Calculated properties

Formula; Space group; Method; Remark; Result
Co2MgNa3O6; C2, No. 5; hybrid DFT (HSE06); -; calculated band gap 2.9 eV
Mg3Rh3In; R-3m; DFT (r2SCAN); -; "unscreened plasma energy of free electrons 4.19 eV; least unscreened plasma energy over polarisations 3.95 eV; lowest plasmon 12.39 eV; plasmonic quality −ε1/ε2 at 633 nm 0.20; sunlight absorbed by an opaque piece 43 %; daylight through a 10 nm film 23 %"
Cd(H2PO3)2·H2O; P-1, No. 2; r2SCAN and r2SCAN+rVV10; -; highest polar longitudinal frequency 3630 cm-1
La2GaGe; P21/m; DFT (r2SCAN); -; volume 28 Å³/atom
CeK3La2O6; C2/m, No. 12; r2SCAN+U; -; "mean Bader basin volume (K) 20.0 Å³; mean Bader basin volume (La) 19.4 Å³; mean Bader basin volume (Ce) 18.7 Å³; mean Bader basin volume (O) 17.2 Å³"
O2Se; P41212, No. 92; DFT (r2SCAN); -; "mean Bader charge (Se) 2.11 e; mean Bader charge (O) -1.05 e"
La2Zn3Ga4Al; P-4m2; DFT (r2SCAN); -; "nearest neighbours (Zn–Ga) 2.47 Å; nearest neighbours (Ga–Al) 2.60 Å; nearest neighbours (La–Ga) 3.27 Å"
glassy FeCoAlB (atomic ratio Fe:Co:Al:B = 49:20:16:15); -; DFT (r2SCAN); a learned potential made the glass; "harmonic heat capacity (100 K) 0.243 J/(g K); harmonic heat capacity (150 K) 0.351 J/(g K); harmonic heat capacity (200 K) 0.415 J/(g K); harmonic heat capacity (250 K) 0.456 J/(g K); harmonic heat capacity (300 K) 0.481 J/(g K); harmonic heat capacity (400 K) 0.511 J/(g K)"
Hf3SbAs2; P63/mmc; DFT (r2SCAN); -; volume 21 Å³/atom
Ga2S3; Cmc21, No. 36; r2SCAN+rVV10; -; isochoric specific heat at 298 K 0.473 J/(g K)
AgLaNi4; F-43m, No. 216; r2SCAN with spin–orbit coupling; -; "orbital moments (spins along a, La) -0.004 μB; orbital moments (spins along a, Ni) 0.039 μB"
CsDy2Cu3S5; Cmcm; DFT (r2SCAN); -; "field gradient Vzz (Cs) 10.0 ×10²¹ V/m²; field gradient's asymmetry (Cs) 0.62; quadrupole coupling size (Cs) 0.833 MHz; highest NQR line (Cs) 0.171 MHz"